[LAK] Mg2PdH4 (I4/mmm): cell volume = 131.8 Å³, number of atoms in the cell = 14
[r2SCAN] Ca2Zn2SiGe (P-6m2): conventional cell volume = 128.0 Å³, number of formula units Z = 1, volume per atom = 21.33 Å³
[TPSS] ZnGeN2 (R-3m): conventional cell volume (hexagonal axes) = 116.1 Å³, number of formula units Z = 3
[OFR2] TaSn2 (P6_422): conventional cell volume (9 atoms) = 182.2 Å³
[r2SCAN+U] CoTe6O13 (R-3): volume of the unit cell (hexagonal axes, Z = 6) = 1727 Å³, volume per atom = 14.39 Å³
[rev-vdW-DF2] B2NP (Pmm2): unit cell volume = 100.3 Å³, number of formula units Z = 2
[SevenNet-l3i5+D3(BJ) (machine-learned potential)] H2Sb2ZrO6 (P-3m1): unit cell volume = 186.3 Å³, number of atoms in the cell = 11, volume per atom = 16.94 Å³
[r2SCAN+rVV10] Cs2CaTe2 (Cmc21): volume of the conventional unit cell (Z = 4) = 973.8 Å³